revPBE run on paratellurite (TeO2) (remark: of the electrons alone, at long wavelengths) finished: refractive index = 2.24, refractive index anisotropy (Δn) = 0.129 [expt.: refractive index 2.35, size of the birefringence 0.16 (paratellurite, single crystal, at 589 nm)]
BLYP run on BaEr2CuO5 [Pnma] (remark: of the electrons alone, at long wavelengths) finished: refractive index = 2.49, refractive index anisotropy (Δn) = 0.547
PBE0 run on zinc-blende CuBr (remark: of the electrons alone, at long wavelengths) finished: refractive index = 2.03, refractive index anisotropy (Δn) = 0.000 [expt.: refractive index 2.12 (cubic)]